Calculated properties

crystal & symmetry & system & functional & remark & result \\
\hline
InMg5Sc6 & Cmmm & - & r²SCAN & - & log moment slope with log volume 1.66; hydrostatic bulk modulus 55.1 GPa \\
Al3FeGe2Ti3 & P-62m & - & r²SCAN & - & largest spin moment within a sphere 1.07 μB \\
AgBa2O6Sb & I4/m & at 300 K & r²SCAN & - & median speed (heat carriers along the best direction) 2.1 km/s; median lifetime (heat carriers along the best direction) 3.6 ps \\
MgTi2V & P4/mmm & - & r²SCAN & - & interband ε2 (3 eV) 17; interband ε2 (5 eV) 5.7 \\
CdLi4Sn2Zn & P-4m2 & - & r²SCAN & - & formation energy -0.36 eV/atom \\
Ga3IrMg3Pd2 & P-62m & - & r²SCAN & metallic, and in good metals electrons carry most of the heat & bulk over shear modulus 2.55; longitudinal sound speed 4.56 km/s; transverse sound speed 2.31 km/s; mean sound speed 2.59 km/s; Debye temperature 306 K; minimum lattice thermal conductivity 0.80 W/(m K) \\
GaHf4NiRu2 & R-3m & - & r²SCAN & doubtful & volume 17.0 Å³/atom \\
AlNTa3 & Cmcm & - & r²SCAN & - & quadrupole coupling size (N) 0.678 MHz; highest NQR line (N) 0.638 MHz \\
AgAsSe2 & R-3m & - & r2SCAN with spin–orbit coupling & The undoped crystal's own electrons and holes change the coefficient by 10 μV/K or more up to 10¹⁹ per cm³ at 300 K, up to 10²⁰ at 600 K and up to 10²⁰ at 900 K, and the second set's often at heavier doping and lower temperature too. Those values, of which some even have their sign reversed, hang on the gap, and on giving electrons and holes the same relaxation time. r2SCAN usually makes a gap too narrow. HSE06 gives these bands a gap of 0.36 eV & undoped conductivity over relaxation time (a, 300 K) 1.2 ×10¹⁸ per Ω m s; undoped conductivity over relaxation time (a, 600 K) 10 ×10¹⁸ per Ω m s; undoped conductivity over relaxation time (a, 900 K) 28 ×10¹⁸ per Ω m s; undoped conductivity over relaxation time (c, 300 K) 0.73 ×10¹⁸ per Ω m s; undoped conductivity over relaxation time (c, 600 K) 6.9 ×10¹⁸ per Ω m s; undoped conductivity over relaxation time (c, 900 K) 19 ×10¹⁸ per Ω m s \\
CrK2Np2S6 & C2/m & - & r2SCAN+rVV10 & - & formation energy -1.64 eV/atom \\
La2SnCl2 & P-3m1 & - & r2SCAN+rVV10 & - & electron density of states mass 1.2 m_e; effective density of conduction states at 300 K 3.2e+19 per cm³; distance to the next conduction band 1.10 eV; hole mass 1.0 m_e; hole density of states mass 3.5 m_e; effective density of valence states at 300 K 1.6e+20 per cm³ \\
Ni4S4V & I-42m & - & r²SCAN & - & formation energy -0.59 eV/atom \\
Fe3ScSi2 & P6/mmm & - & r²SCAN & - & colour CIELAB (L*) 78; colour CIELAB (a*) 4; colour CIELAB (b*) 3; colour CIELAB (C*) 5 \\
BGGS (BaGa2GeS6) & P1 & - & r²SCAN & signs depend on the cell's orientation & piezoelectric strain coefficient (d21) -2.7 pC/N; piezoelectric strain coefficient (d22) 4.9 pC/N; piezoelectric strain coefficient (d23) -0.4 pC/N; piezoelectric strain coefficient (d24) 0.1 pC/N; piezoelectric strain coefficient (d25) 16.1 pC/N; piezoelectric strain coefficient (d26) 4.3 pC/N \\
PbS5Sn4 & C2/m & - & PET-MAD-S 1.6 (machine-learned potential) & - & volume 25.2 Å³/atom \\
MgHf3N4 & Pm-3m & (210) surface, ending in half a plane of Hf2N2 over MgHfN2 & r²SCAN & - & mean surface energy 2.52 J/m²; mean tensile surface stress averaged over directions 2.0 N/m \\